Calculated properties

r²SCAN+U run on AgNi3O2F6 (P-3m1, no. 164) finished: principal component of the electric field gradient at the oxygen site = -3.02 ×10²¹ V/m², electric field gradient asymmetry η at the oxygen nucleus = 0.00, abs(CQ) for O = 1.87 MHz, highest nuclear quadrupole resonance frequency of oxygen = 0.561 MHz, principal component of the electric field gradient at the fluorine site = -11.5 ×10²¹ V/m², electric field gradient asymmetry η at the fluorine nucleus = 0.28
HSE06 with spin–orbit coupling run on SrCd2As2 (P-3m1) finished: σa/τ (undoped, 600 K) = 0.00080 ×10¹⁸ per Ω m s, σa/τ (undoped, 900 K) = 0.025 ×10¹⁸ per Ω m s, intrinsic σ/τ along c at 600 K = 0.00040 ×10¹⁸ per Ω m s, intrinsic σ/τ along c at 900 K = 0.011 ×10¹⁸ per Ω m s